{"compound": "Cd1 Nb1 O3", "space_group": "I4₁22", "method": "r2SCAN meta-GGA", "cell volume V (40 atoms) [Å³]": 606.0}